Simulation summary

| compound | symmetry | case | theory | remark | result | experiment |
|---|---|---|---|---|---|---|
| Pnma YCrO3(100) on Pm-3m LaAlO3(110) | - | - | r2SCAN+rVV10 | - | W_sep 3.70 J/m2; shortest distance across the interface 1.88 Å; interface dipole -0.108 eV | - |
| Be3Mn4Si3O12S | No. 218 | - | revPBE+D3 | D3 may have made this false | compression modulus 115 GPa | bulk modulus = 111 GPa (helvite, single crystal, single-crystal compression) |
| MnNb3Se6 | P6322 | - | r²SCAN | - | maximum ρλ over the transport axes 196 ×10⁻¹⁶ Ω m²; transport spin polarization 38 % | - |
| Sc2Rh | No. 70 | - | r²SCAN | - | N(E_F) 0.76 per eV per atom | - |
| HfZrN | No. 31 | - | HSE12s+SOC | - | computed band gap E_g 0.0 eV | - |
| BaCaHgSb2 | No. 36 | - | SevenNet-0 (machine-learned potential) | - | ΔH_f -0.9 eV per atom | - |
| Hf3Ni4Bi4 | No. 121 | - | r²SCAN | - | distance to the convex hull 0.0 meV/atom; cohesive energy per atom 4.62 eV per atom; calculated density 11.49 g/cm3; formation energy with SOC -0.319 eV per atom | - |
| a-Si0.42N0.32H0.26 (2.024 g/cc) | - | - | r2SCAN+rVV10 | a learned potential made the glass | pressure (p) -1.6 GPa | - |
| KYLuF7 | No. 38 | - | r²SCAN | - | V/N 16 Å^3/atom | - |
| ZnGa2ON2 | P3m1 | - | r²SCAN | - | magnetic moment 0.0 Bohr magnetons per atom | - |
| CdSb2 | No. 98 | +1.5% (110) biaxial strain | GGA-PBEsol | - | lowest optical-branch frequency at the BZ center (negative for an imaginary mode) 34.10 cm-1 | - |
| Sc2In3AlN6 | No. 25 | substitutional C on the N site (C_N) (site 4 of 6), sublattice concentration 1/12 | GGA-PBEsol | - | substitution energy E_sub 3.6 eV | - |
| Rb2P3 | No. 69 | p-type carriers | HSE06 + SOC | - | max. power factor/τ (T = 300 K) 3.8 ×10¹⁰ W/(m K² s); max. power factor/τ (T = 600 K) 10 ×10¹⁰ W/(m K² s); max. power factor/τ (T = 900 K) 16 ×10¹⁰ W/(m K² s) | - |
| CaN7 | C2/m | - | r²SCAN | - | calculated density 1.31 g/cm3; formation energy with respect to competing phases 72 meV/atom; cohesive energy per atom 4.63 eV per atom; density of states at the Fermi energy 0.48 per eV per atom | - |
| AgTaTeO6 | No. 163 | - | r²SCAN | - | in-plane (ab) hole effective mass 2.5 m_e; m_h* along c 1.6 m_e | - |
| Zn3BeS4 | P-43m | at 600 K | r²SCAN | - | 3rd-order/2nd-order force ratio in percent for thermal displacements with classical statistics 26; percent of heat-carrying phonon scattering due to four-phonon processes 17; tunnelling contribution as a percentage of thermal conductivity 3 | - |